Computed values

At the DFT (r2SCAN) level, Am2Ru2O7 [Fd-3m] shows a size of the spin moment per americium atom with spin-orbit interaction included of 5.00 Bohr magnetons and a total spin moment (SOC included) of 9.69 μB per formula unit.

According to DFT (r2SCAN), SrEuAu2P2 [P-3m1] has a size of the spin moment per europium atom with spin-orbit interaction included of 6.79 Bohr magnetons and a total spin moment (SOC included) of 6.96 μB per formula unit.

According to r2SCAN+U, Fr2Cu3SnF12 [R-3m] has a size of the spin moment per copper atom with spin-orbit interaction included of 0.80 Bohr magnetons and a total spin moment (SOC included) of 1.00 μB per formula unit.

According to r2SCAN+rVV10, Fr5Am2S4ICl8 [Immm] has a size of the spin moment per americium atom with spin-orbit interaction included of 5.31 Bohr magnetons and a size of the spin moment per sulfur atom with spin-orbit interaction included of 0.16 Bohr magnetons.